{"formula": "tetragonal Al4 As5 Ga1", "sg": "I-4, no. 82", "xc": "PBEsol", "volume of the conventional unit cell [Å³]": 459.6, "number of formula units Z": 2, "volume per atom [Å³]": 22.98}
{"formula": "NaOH·4H2O", "sg": "Amm2", "xc": "r2SCAN+rVV10", "volume of the conventional unit cell (30 atoms) [Å³]": 262.8}
{"formula": "monoclinic O5 Pt2 W1", "sg": "Cm, no. 8", "xc": "r2SCAN", "volume of the conventional unit cell [Å³]": 2192, "number of formula units Z": 20}
{"formula": "monoclinic Au1 I3 Rb1", "sg": "C2/m, no. 12", "xc": "r2SCAN+D3", "volume of the conventional unit cell (20 atoms) [Å³]": 805.8}
{"formula": "tetragonal Al2 Hf1 Zn3", "sg": "P4/mmm, no. 123", "xc": "MS1", "volume of the conventional unit cell [Å³]": 95.40, "number of atoms in the cell": 6}
{"formula": "triclinic Al5 As1 Bi3 In1 P2", "sg": "P1, no. 1", "xc": "MACE-MPA-0 (machine-learned potential)", "volume of the conventional unit cell [Å³]": 663.4, "number of atoms in the cell": 24}
{"formula": "trigonal Ba3 O9 Sn1 Zr2", "sg": "P-3m1, no. 164", "xc": "MACE-MPA-0 (machine-learned potential)", "volume of the conventional unit cell [Å³]": 227.1, "number of atoms in the cell": 15}
{"formula": "hexagonal ordered SrZnGe0.5Sn0.5", "sg": "P-6m2, no. 187", "xc": "WC", "volume of the conventional unit cell (6 atoms) [Å³]": 153.1, "volume per atom [Å³]": 25.51}